Q: What does DFT (r2SCAN) give for trigonal Be<sub>2</sub>Cs<sub>3</sub>O<sub>6</sub>Pa [No. 164]?
A: The hydrostatic bulk modulus is 44.1 GPa.

Q: What does DFT (r2SCAN) give for monoclinic Au<sub>2</sub>Ba<sub>8</sub>NiZn [No. 10]?
A: The hydrostatic bulk modulus is 15.2 GPa.